DFT results

crystal	symmetry	theory	remark	result
rhombohedral Y4GaN5	R-3m, No. 166	MACE-MPA-0 (machine-learned potential)	-	unit cell volume (hexagonal axes, Z = 3) 412.2 Å³
trigonal Pd2Zn3	P-3m1, No. 164	r2SCAN+D3(BJ)	-	unit cell volume 77.72 Å³; number of atoms in the cell 5
tetragonal Cs2TaCl6	I4/mmm, No. 139	MS2	-	unit cell volume (Z = 2) 561.9 Å³
tetragonal TlAgI2	P4/mmm, No. 123	MACE-MPA-0 (machine-learned potential)	-	unit cell volume 132.7 Å³; number of formula units Z 1
orthorhombic Sr2CdO3	Immm, No. 71	AM05	-	unit cell volume 195.6 Å³; number of atoms in the cell 12
In3AlSb2As2	Pmm2	MACE-MPA-0 (machine-learned potential)	-	unit cell volume 248.9 Å³; number of atoms in the cell 8
cubic CdMnO3	Fd-3m, No. 227	DFT-PBE	-	unit cell volume (80 atoms) 940.0 Å³; volume per atom 11.75 Å³
tetragonal Ir3Co4Rh	P4mm, No. 99	DFT (r2SCAN)	doubtful	unit cell volume 101.2 Å³; number of atoms in the cell 8
tetragonal RhIn3	P4_2/mnm, No. 136	DFT-PBEsol	-	unit cell volume (Z = 4) 346.0 Å³
Pb4Sn3S6Se	Cm	hybrid DFT (HSE06)	-	unit cell volume (28 atoms) 739.1 Å³
tetragonal CsRbNa2O2	P4mm, No. 99	DFT (r2SCAN)	-	unit cell volume 115.6 Å³; number of atoms in the cell 6
MnFeAgAl3	I4/mmm	PET-OMat-S (machine-learned potential)	-	unit cell volume 332.8 Å³; number of atoms in the cell 24
orthorhombic HfTa2TiSi2	Pmc2_1, No. 26	DFT (r2SCAN)	-	unit cell volume 196.8 Å³; number of formula units Z 2
hexagonal Eu3Be2Si4	P-62m, No. 189	DFT (r2SCAN)	-	unit cell volume (Z = 1) 179.9 Å³
NiAs-type AlAs	P63/mmc	DFT (LDA)	-	unit cell volume (4 atoms) 70.68 Å³; volume per atom 17.67 Å³
PbAs2Se2Te2	R-3m	r2SCAN+rVV10	-	unit cell volume (hexagonal axes, Z = 3) 572.2 Å³
monoclinic MoVSi2	P2/m, No. 10	PET-OMAD-S (machine-learned potential)	-	unit cell volume (Z = 1) 53.39 Å³
Au4Sn3GeAs4	P1	DFT (r2SCAN)	-	unit cell volume (12 atoms) 291.9 Å³
rhombohedral CaTiO3	R-3, No. 148	DFT (r2SCAN)	-	unit cell volume (hexagonal axes) 363.0 Å³; number of formula units Z 6
triclinic InAl5N3P3	P1, No. 1	SevenNet-0 (machine-learned potential)	-	unit cell volume 189.7 Å³; number of formula units Z 1
monoclinic AlB3PAs3	Pm, No. 6	DFT (r2SCAN)	-	unit cell volume (8 atoms) 122.9 Å³; volume per atom 15.37 Å³
orthorhombic MgCr2O4	Cmcm, No. 63	r2SCAN+U	-	unit cell volume 262.4 Å³; number of atoms in the cell 28
ScHf2Cu3	P4/mmm	AM05	-	unit cell volume 98.41 Å³; number of formula units Z 1
Ca2Cd3Sn6	Cmcm	DFT (r2SCAN)	-	unit cell volume 1203 Å³; number of atoms in the cell 44